Task: estimate the r²SCAN+rVV10 with HSE06 band edges result for a Sbᵢ center in In₂AlSb₃ (space group No. 119) (at the defect's most favorable μ limit).
Answer: formation energy for EF in the middle of the band gap 2.66 eV

Q: What does r²SCAN with HSE06 band edges give for a Hᵢ center in CaB₄S₇ (space group No. 31) (at the defect's most favorable μ limit)?
A: The formation energy for EF in the middle of the band gap is 1.67 eV.

Q: What does r²SCAN+rVV10 with HSE06 band edges give for a F_Se center in Ag₂CdSiSe₄ (space group No. 121) (at the defect's most favorable μ limit)?
A: The formation energy for EF in the middle of the band gap is 1.33 eV.

Task: estimate the r²SCAN with HSE06 band edges result for a Hᵢ center in NaCuTiS₃ (space group No. 62) (at the defect's most favorable μ limit) (remark: further charges may be stable).
Answer: formation energy for EF in the middle of the band gap 1.15 eV

Task: estimate the r²SCAN with HSE06 band edges result for an Al_Ge center in ordered ZnGeAs₀.₅P₁.₅ (space group No. 5) (at the defect's most favorable μ limit).
Answer: formation energy for EF in the middle of the band gap -0.18 eV

Task: estimate the r²SCAN+rVV10 with HSE06 band edges result for an In_Sc center in ScInSe₂ (space group No. 160) (at the defect's most favorable μ limit) (remark: further charges may be stable).
Answer: formation energy for EF in the middle of the band gap 0.48 eV

Task: estimate the r²SCAN with HSE06 band edges result for a Be_B center in PrBO₃ (praseodymium borate) (space group No. 62) (at the defect's most favorable μ limit).
Answer: formation energy for EF in the middle of the band gap 0.02 eV

Q: What does r²SCAN with HSE06 band edges give for Zn vacancy in zinc-blende ZnSe (space group F-43m) (in the growth that favours it most)?
A: The formation energy for EF in the middle of the band gap is 1.01 eV.

Q: What does r²SCAN with HSE06 band edges give for a V_Cs center in Cs₂PtC₂ (space group No. 164) (at the defect's most favorable μ limit)?
A: The formation energy for EF in the middle of the band gap is 1.17 eV.

Q: What does r²SCAN+rVV10 with HSE06 band edges give for a C_Sb center in Ca₂Sb (space group No. 139) (at the defect's most favorable μ limit) (remark: further charges may be stable)?
A: The formation energy for EF in the middle of the band gap is 2.84 eV.

Task: estimate the r²SCAN with HSE06 band edges result for a Mg_Al center in AlVO₄ (aluminum vanadate) (space group No. 82) (at the defect's most favorable μ limit) (remark: further charges may be stable).
Answer: formation energy for EF in the middle of the band gap 1.46 eV

Q: What does r²SCAN with HSE06 band edges give for Ta on Ca's site in Ca4Ta2O9 (space group P21/c) (site 2d at 0.5 0 0.5, in the growth that favours it most) (remark: further charges may be stable)?
A: The formation energy for EF in the middle of the band gap is -4.09 eV.

Q: What does r²SCAN with HSE06 band edges give for a Ge_P center in HgP₂ (space group No. 33) (4a site (0.12, 0.44, 0.35), most favorable growth conditions for the defect)?
A: The formation energy for EF in the middle of the band gap is 0.50 eV.

Q: What does r²SCAN with HSE06 band edges give for a Fe_Ga center in Ga₂GeSe (space group No. 122) (at the defect's most favorable μ limit) (remark: further charges may be stable)?
A: The formation energy for EF in the middle of the band gap is 1.92 eV.

Task: estimate the r²SCAN+rVV10 with HSE06 band edges result for Mg on Sb's site in Sb2Se3 (space group C2/m) (site 4i at 0.3 0 0.86, in the growth that favours it most).
Answer: formation energy for EF in the middle of the band gap -0.24 eV

Task: estimate the r²SCAN+rVV10 with HSE06 band edges result for a N_S center in LaSbS₂Br₂ (space group No. 14) (at (0.16, 0.67, 0.8), Wyckoff 4e, for the growth condition that minimizes the defect's E_f).
Answer: formation energy for EF in the middle of the band gap 2.30 eV